DFT results

compound & space group & system & functional & distance of the deepest charge transition level from the closer band edge, calculated with DD-RSH-CAM [eV] \\
\hline
MgAl2Se4 & R-3m & interstitial Al & the study of a defect in DD-RSH-CAM (with r2SCAN+rVV10's lattice and size correction) & 1.10 \\